DFT results

triclinic Cs2Ga2BrCl5 [P1], (001) in-plane biaxial strain of +2%, no out-of-plane cell relaxation
functional: GGA-PBEsol
lowest zone-centre optic mode frequency (negative when imaginary): 26.43 cm⁻¹
⟨ε_∞⟩: 2.735
n_avg (long-wavelength limit, mean over directions): 1.654

orthorhombic TiNi4Ga [Cmmm]
functional: HSE
lowest zone-centre optic mode frequency (negative when imaginary): -80.02 cm⁻¹

Cs2SrCdCl6 [Fm-3m], +0.8% biaxial strain in the (110) plane
functional: GGA-PBEsol
lowest zone-centre optic mode frequency (negative when imaginary): -35.64 cm⁻¹
⟨ε_∞⟩: 2.963
n_avg (long-wavelength limit, mean over directions): 1.721

monoclinic lithium hydrogen selenide [Cc], uniaxial [001] strain of -0.8%
functional: GGA-PBEsol
lowest zone-centre optic mode frequency (negative when imaginary): 74.55 cm⁻¹

tetragonal Co4Ga3Sn [P4/mmm]
functional: PET-OMat-S (machine-learned potential)
lowest zone-centre optic mode frequency (negative when imaginary): 61.23 cm⁻¹

rhombohedral CsScS2 [R-3m]
functional: SevenNet-l3i5 (machine-learned potential)
lowest zone-centre optic mode frequency (negative when imaginary): 65.71 cm⁻¹

rock-salt titanium carbide, uniaxial [110] strain of +1.5%
functional: r²SCAN
lowest zone-centre optic mode frequency (negative when imaginary): 487.5 cm⁻¹

cubic Co3Si [Pm-3m], under biaxial strain of -0.75% in the (111) plane
functional: HSE
lowest zone-centre optic mode frequency (negative when imaginary): 188.8 cm⁻¹

Ta2Nb2VN5 [P-6m2]
functional: PET-OMat-S (machine-learned potential)
lowest zone-centre optic mode frequency (negative when imaginary): 79.15 cm⁻¹

chalcopyrite silver aluminum selenide [I-42d], under uniaxial strain of +2% in the [001] direction, other dimensions fixed
functional: PET-OMat-S (machine-learned potential)
lowest zone-centre optic mode frequency (negative when imaginary): 29.16 cm⁻¹

NaHf2N3 [P-3m1], -0.5% biaxial strain in the (0001) plane
functional: r²SCAN
lowest zone-centre optic mode frequency (negative when imaginary): 69.82 cm⁻¹

Ru2ZrN [Cmmm]
functional: GGA-PBEsol
lowest zone-centre optic mode frequency (negative when imaginary): 145.9 cm⁻¹

tetragonal Cu3AgCl4 [I-42m], under biaxial strain of +0.8% in the (001) plane
functional: GFN1-xTB (tight binding)
lowest zone-centre optic mode frequency (negative when imaginary): 57.04 cm⁻¹

PdNiCu4 [P4/mmm]
functional: GGA-PBEsol
lowest zone-centre optic mode frequency (negative when imaginary): 97.38 cm⁻¹
basal-plane resistivity due to electron-phonon scattering at 300 K: 2.706 micro-ohm cm
c-axis resistivity due to electron-phonon scattering at 300 K: 2.856 micro-ohm cm
electron mean free path at 300 K: 31.68 nm

hexagonal silver fluoride [P6_3/mmc]
functional: PBEsol+D3(BJ)
remark: doubtful: it relaxed to a cell whose proportions differ from the given one's by over 8%
lowest zone-centre optic mode frequency (negative when imaginary): 53.15 cm⁻¹

tetragonal MgCu2VTe4 [I-42m], with the lattice vectors of MgCu2SnTe4
functional: GGA-PBEsol
lowest zone-centre optic mode frequency (negative when imaginary): 53.75 cm⁻¹

double perovskite MgLa2GeO6, pressure: 5 GPa
functional: HSE
lowest zone-centre optic mode frequency (negative when imaginary): 37.97 cm⁻¹

rhombohedral In4NP3 [R3m], under biaxial strain of +3% in the (0001) plane
functional: GGA-PBEsol
lowest zone-centre optic mode frequency (negative when imaginary): 41.27 cm⁻¹

SnGe2SiO8 [Cmmm]
functional: GGA-PBEsol
lowest zone-centre optic mode frequency (negative when imaginary): 147.8 cm⁻¹
⟨ε_∞⟩: 4.239
n_avg (long-wavelength limit, mean over directions): 2.059

MoN [P63/mmc], +2.4% biaxial strain in the (11-20) plane, other dimensions held
functional: HSE
lowest zone-centre optic mode frequency (negative when imaginary): 103.2 cm⁻¹

tetragonal HfZrIn [P4/nmm]
functional: PET-OMat-S (machine-learned potential)
lowest zone-centre optic mode frequency (negative when imaginary): 64.27 cm⁻¹

trigonal ZnHgSeTe [P3m1]
functional: Stillinger-Weber (force field)
lowest zone-centre optic mode frequency (negative when imaginary): 28.39 cm⁻¹

hexagonal cobalt monoboride [P-6m2], with the lattice vectors of RuB
functional: HSE
lowest zone-centre optic mode frequency (negative when imaginary): -410.7 cm⁻¹

orthorhombic Al3InSi2O10 [Pnn2], with the lattice vectors of Al3GaSi2O10
functional: GGA-PBEsol
lowest zone-centre optic mode frequency (negative when imaginary): 71.56 cm⁻¹
⟨ε_∞⟩: 2.970
n_avg (long-wavelength limit, mean over directions): 1.724

hexagonal NaAgS [P6_3/mmc]
functional: PET-OMAD-S (machine-learned potential)
lowest zone-centre optic mode frequency (negative when imaginary): 51.56 cm⁻¹

Sn4N [Cmmm]
functional: r²SCAN
lowest zone-centre optic mode frequency (negative when imaginary): -225.5 cm⁻¹

orthorhombic BeZn3Se2Te2 [Pmm2], pressure: 1.5 GPa
functional: r²SCAN
lowest zone-centre optic mode frequency (negative when imaginary): 49.91 cm⁻¹
⟨ε_∞⟩: 6.951
n_avg (long-wavelength limit, mean over directions): 2.636

Li2PdH6 [Fm-3m]
functional: GGA-PBEsol
lowest zone-centre optic mode frequency (negative when imaginary): 210.1 cm⁻¹
⟨ε_∞⟩: 5.034
n_avg (long-wavelength limit, mean over directions): 2.244
n_e − n_o: 0.000

orthorhombic nickel monoboride [Cmcm], +6.75% [100]/[010] shear strain
functional: MACE-MPA-0 (machine-learned potential)
lowest zone-centre optic mode frequency (negative when imaginary): 199.9 cm⁻¹

LaIrSb2 [P4/nmm]
functional: PET-MAD-S 1.6 (machine-learned potential)
lowest zone-centre optic mode frequency (negative when imaginary): 56.52 cm⁻¹

monoclinic FeCo3Cu2 [P2/m]
functional: r²SCAN
lowest zone-centre optic mode frequency (negative when imaginary): -47.46 cm⁻¹

orthorhombic La2Zn4AlGa3 [C222]
functional: GGA-PBEsol
lowest zone-centre optic mode frequency (negative when imaginary): 61.26 cm⁻¹